CoPtNi6 (P4/mmm, No. 123) by PBEsol => cell volume 88.42 Å³, number of formula units Z 1
TiAgIn (P63/mmc, No. 194) by PET-OMAD-S (machine-learned potential) => unit cell volume 108.4 Å³, number of atoms in the cell 6
PdAgCu2 (P4/mmm, No. 123) by SevenNet-0 (machine-learned potential) => volume of the unit cell (4 atoms) 57.01 Å³
LaCr3As3 (Pnma, No. 62) by r²SCAN+rVV10 => unit-cell volume 582.1 Å³, number of atoms in the cell 28
fcc lithium by PBE => unit cell volume 80.93 Å³, number of atoms in the cell 4, volume per atom 20.23 Å³
Ni8RhPt2 (C2/m, No. 12) by r2SCAN => volume of the conventional unit cell 261.1 Å³, number of atoms in the cell 22
VCoSi (F-43m) by r2SCAN => unit cell volume 155.8 Å³, number of atoms in the cell 12
La6AgGa (I4/mmm) by PBEsol => volume of the conventional unit cell 476.4 Å³, number of atoms in the cell 16, volume per atom 29.78 Å³
La2RhAuSn2 (P21/m, No. 11) by r2SCAN => unit cell volume (Z = 2) 295.9 Å³, volume per atom 24.66 Å³
ordered Cs0.25Li0.75N3 (C2, No. 5) by r2SCAN => unit-cell volume 492.8 Å³, number of atoms in the cell 32, volume per atom 15.40 Å³
ZrCoGe2Si2 (R3m, No. 160) by SevenNet-l3i5 (machine-learned potential) => volume of the conventional unit cell (hexagonal axes, Z = 3) 302.1 Å³
Na6OTe2 (P-3m1, No. 164) by r²SCAN+D4 => volume of the conventional unit cell 207.0 Å³, number of formula units Z 1
MgZrIrIn (F-43m, No. 216) by PET-MAD-S 1.6 (machine-learned potential) => unit-cell volume 288.6 Å³, number of formula units Z 4, volume per atom 18.04 Å³
ε-nickel nitride by PET-MAD-S 1.6 (machine-learned potential) => cell volume V (8 atoms) 76.83 Å³, volume per atom 9.604 Å³
InAlP2 (P-4m2, No. 115) by PBE => volume of the conventional unit cell 93.61 Å³, number of formula units Z 1, volume per atom 23.40 Å³
Zr2NbSe2Te4 (P3m1, No. 156) by r²SCAN+D3(BJ) => volume of the conventional unit cell 247.3 Å³, number of atoms in the cell 9, volume per atom 27.48 Å³